First-principles data

With PBEsol, we obtain for TaMoCO (space group No. 156) a compression modulus of 272 GPa. With r2SCAN, we obtain for LiLuAu2 (space group No. 225) a theoretical band gap of 0.00 eV. With PBE, we obtain for YPbPSe(110) surface (space group No. 123) (5.9 Å film) a theoretical band gap of 0.47 eV. With r2SCAN+rVV10, we obtain for NaIrS2 (space group No. 166) a theoretical E_g^dir of 1.45 eV.